Computed values

crystal	symmetry	theory	remark	result
α-gadolinium sesquisulfide	-	PBEsol	other calculations of this phase find no net moment	net magnetic moment per formula unit 14.0 μB
La2BiO4Cl	P4/mmm, No. 123	r2SCAN	-	magnetic moment 0.00 μB per formula unit
Fe19Si12O48	P-1	r2SCAN	-	net moment 3.60 μB per formula unit
Tl2CrBr4	I4/mmm	r2SCAN+U+rVV10	-	magnetic moment 4.00 μB/formula unit